compound  symmetry  functional  calculated Eg^dir [eV]
trigonal Mo3S5Se  P3m1  RS-DDH  1.564